Calculated properties

a constant relaxation time in r2SCAN with spin-orbit coupling gives TbZnSbTe (space group No. 156) (temperature: 300, doping: 20) a thermopower at 300 K for electron doping of 10²⁰ cm⁻³ within the constant scattering time approximation of -153 μV/K and a thermopower at 300 K for hole doping of 10²⁰ cm⁻³ within the constant scattering time approximation of 62 μV/K.

a constant relaxation time in r2SCAN with spin-orbit coupling predicts that AgBiSe2 (space group P-3m1) (temperature: 300, doping: 20) has a thermopower at 300 K for electron doping of 10²⁰ cm⁻³ within the constant scattering time approximation of -72 μV/K and a thermopower at 300 K for hole doping of 10²⁰ cm⁻³ within the constant scattering time approximation of 212 μV/K.

a constant relaxation time in r2SCAN predicts that tetragonal TlInSe2 (space group I4/mcm) (temperature: 300, doping: 20) has a thermopower at 300 K for electron doping of 10²⁰ cm⁻³ within the constant scattering time approximation of -70 μV/K and a thermopower at 300 K for hole doping of 10²⁰ cm⁻³ within the constant scattering time approximation of 76 μV/K.